orthorhombic Ga4 In1 (Fmmm) / r2SCAN / per-atom electron population of the occupied Ga(4p) states: 1.8 / gallium 4p band centre (filled states only, Fermi level at zero): -4.19 eV
CeH2CP2O6 (C2/m) / r2SCAN+U / per-atom electron population of the occupied Ce(5d) states: 1.3 / cerium 5d band centre (filled states only, valence band top at zero): -3.49 eV / per-atom electron population of the occupied Ce(4f) states: 0.8 / cerium 4f band centre (filled states only, valence band top at zero): -1.47 eV / per-atom electron population of the occupied H(1s) states: 0.6 / hydrogen 1s band centre (filled states only, valence band top at zero): -4.19 eV
orthorhombic Fe5 Si3 (Pbam) / r2SCAN / per-atom electron population of the occupied Fe(3d) states: 6.9 / iron 3d band centre (filled states only, Fermi level at zero): -2.74 eV / per-atom electron population of the occupied Si(3p) states: 3.0 / silicon 3p band centre (filled states only, Fermi level at zero): -4.97 eV
rhombohedral Ag3 Sc3 Se8 Ti1 (R-3m) / r2SCAN / per-atom electron population of the occupied Ag(4d) states: 9.9 / silver 4d band centre (filled states only, valence band top at zero): -3.37 eV / per-atom electron population of the occupied Sc(3d) states: 1.6 / per-atom electron population of the occupied Ti(3d) states: 2.5 / titanium 3d band centre (filled states only, valence band top at zero): -2.88 eV / per-atom electron population of the occupied Se(4p) states: 4.8
cubic Cu1 Fe1 Ni1 Rh1 (F-43m) / r2SCAN / per-atom electron population of the occupied Cu(3d) states: 9.7 / copper 3d band centre (filled states only, Fermi level at zero): -2.53 eV
NdNiO3 (Pnma) / r2SCAN+U / per-atom electron population of the occupied Nd(5d) states: 1.2 / neodymium 5d band centre (filled states only, Fermi level at zero): -3.37 eV / per-atom electron population of the occupied Ni(3d) states: 8.0 / nickel 3d band centre (filled states only, Fermi level at zero): -3.81 eV / per-atom electron population of the occupied O(2p) states: 4.9 / oxygen 2p band centre (filled states only, Fermi level at zero): -2.99 eV
LaIrSb (Pnma) / r2SCAN / per-atom electron population of the occupied Sb(5s) states: 1.5 / antimony 5s band centre (filled states only, Fermi level at zero): -10.04 eV / per-atom electron population of the occupied Sb(5p) states: 3.4 / antimony 5p band centre (filled states only, Fermi level at zero): -3.58 eV
double perovskite La2CuIrO6 (P-1) / r2SCAN+U / per-atom electron population of the occupied Ir(5d) states: 6.6 / iridium 5d band centre (filled states only, Fermi level at zero): -3.76 eV / per-atom electron population of the occupied O(2p) states: 4.9 / oxygen 2p band centre (filled states only, Fermi level at zero): -3.92 eV
orthorhombic Ba1 Cd1 F6 Mg1 (Imma) / r2SCAN / per-atom electron population of the occupied Ba(5p) states: 6.0 / barium 5p band centre (filled states only, valence band top at zero): -8.65 eV / per-atom electron population of the occupied Cd(4d) states: 10 / cadmium 4d band centre (filled states only, valence band top at zero): -4.85 eV / per-atom electron population of the occupied F(2p) states: 5.8 / fluorine 2p band centre (filled states only, valence band top at zero): -1.32 eV
monoclinic C7H9N3O (P21/c) / r2SCAN+rVV10 / per-atom electron population of the occupied C(2p) states: 2.7 / carbon 2p band centre (filled states only, valence band top at zero): -4.84 eV / per-atom electron population of the occupied H(1s) states: 0.6 / hydrogen 1s band centre (filled states only, valence band top at zero): -6.64 eV / per-atom electron population of the occupied O(2p) states: 4.7 / oxygen 2p band centre (filled states only, valence band top at zero): -3.60 eV
rhombohedral C3 N4 O1 Ti8 (R-3m) / r2SCAN / per-atom electron population of the occupied N(2p) states: 4.2 / nitrogen 2p band centre (filled states only, Fermi level at zero): -5.31 eV
trigonal Mn1 Zn6 Zr2 (P-3m1) / r2SCAN / per-atom electron population of the occupied Zr(4d) states: 3.6 / zirconium 4d band centre (filled states only, Fermi level at zero): -1.59 eV / per-atom electron population of the occupied Mn(3d) states: 5.7 / manganese 3d band centre (filled states only, Fermi level at zero): -2.80 eV / per-atom electron population of the occupied Zn(3d) states: 9.9 / zinc 3d band centre (filled states only, Fermi level at zero): -7.40 eV
AuScO2 (P63/mmc) / r2SCAN / per-atom electron population of the occupied Au(5d) states: 9.5 / gold 5d band centre (filled states only, valence band top at zero): -2.85 eV / per-atom electron population of the occupied Sc(3d) states: 1.2 / scandium 3d band centre (filled states only, valence band top at zero): -4.41 eV / per-atom electron population of the occupied O(2p) states: 5.0 / oxygen 2p band centre (filled states only, valence band top at zero): -4.24 eV
cubic O6 Ra2 Ru1 Sr1 (Fm-3m) / r2SCAN / per-atom electron population of the occupied Ru(4d) states: 5.4 / ruthenium 4d band centre (filled states only, Fermi level at zero): -4.77 eV / per-atom electron population of the occupied O(2p) states: 5.1 / oxygen 2p band centre (filled states only, Fermi level at zero): -2.42 eV
monoclinic C1 Fe1 La1 (C2/m) / r2SCAN / per-atom electron population of the occupied C(2p) states: 3.3 / carbon 2p band centre (filled states only, Fermi level at zero): -3.97 eV
BaMg(CO3)2 (R-3m) / r2SCAN / per-atom electron population of the occupied Ba(5p) states: 6.0 / barium 5p band centre (filled states only, valence band top at zero): -11.02 eV / per-atom electron population of the occupied C(2p) states: 1.4 / carbon 2p band centre (filled states only, valence band top at zero): -6.33 eV / per-atom electron population of the occupied O(2p) states: 4.9 / oxygen 2p band centre (filled states only, valence band top at zero): -3.49 eV
tetragonal Ba5 F1 Ge3 (I4/mcm) / r2SCAN / per-atom electron population of the occupied F(2p) states: 5.7 / fluorine 2p band centre (filled states only, Fermi level at zero): -6.62 eV
Cs3NaPu2Cl9 (P-3m1) / r2SCAN+U / per-atom electron population of the occupied Cl(3p) states: 5.5 / chlorine 3p band centre (filled states only, Fermi level at zero): -5.21 eV
rhombohedral Ag2 Ba1 Ga1 (R-3m) / r2SCAN / per-atom electron population of the occupied Ga(4p) states: 3.0 / gallium 4p band centre (filled states only, Fermi level at zero): -2.07 eV
tetragonal Ga3 Hf1 Pt4 Y2 (P-4m2) / r2SCAN / per-atom electron population of the occupied Y(4d) states: 1.9 / yttrium 4d band centre (filled states only, Fermi level at zero): -2.73 eV / per-atom electron population of the occupied Hf(5d) states: 3.0 / hafnium 5d band centre (filled states only, Fermi level at zero): -2.97 eV / per-atom electron population of the occupied Pt(5d) states: 8.9 / platinum 5d band centre (filled states only, Fermi level at zero): -4.00 eV
monoclinic Ag1 Pt1 Sr3 (P21/c) / r2SCAN / per-atom electron population of the occupied Pt(5d) states: 9.6 / platinum 5d band centre (filled states only, Fermi level at zero): -2.78 eV / per-atom electron population of the occupied Ag(4d) states: 9.9 / silver 4d band centre (filled states only, Fermi level at zero): -5.09 eV
monoclinic C2 O1 S3 Sc6 (C2/m) / r2SCAN / per-atom electron population of the occupied Sc(3d) states: 1.7 / scandium 3d band centre (filled states only, Fermi level at zero): -3.52 eV / per-atom electron population of the occupied C(2p) states: 3.5 / carbon 2p band centre (filled states only, Fermi level at zero): -2.72 eV / per-atom electron population of the occupied O(2p) states: 5.0 / oxygen 2p band centre (filled states only, Fermi level at zero): -6.00 eV
orthorhombic Ge1 Se4 Th5 (Immm) / r2SCAN+rVV10 / per-atom electron population of the occupied Th(6d) states: 2.8 / thorium 6d band centre (filled states only, Fermi level at zero): -3.20 eV / per-atom electron population of the occupied Th(5f) states: 0.6 / thorium 5f band centre (filled states only, Fermi level at zero): -1.79 eV / per-atom electron population of the occupied Ge(4s) states: 1.2 / germanium 4s band centre (filled states only, Fermi level at zero): -8.40 eV
monoclinic Br8 Cd1 Fe2 (C2/m) / r2SCAN+U+rVV10 / per-atom electron population of the occupied Cd(4d) states: 10 / cadmium 4d band centre (filled states only, valence band top at zero): -7.29 eV / per-atom electron population of the occupied Fe(3d) states: 5.9 / iron 3d band centre (filled states only, valence band top at zero): -5.41 eV / per-atom electron population of the occupied Br(4p) states: 5.5 / bromine 4p band centre (filled states only, valence band top at zero): -1.47 eV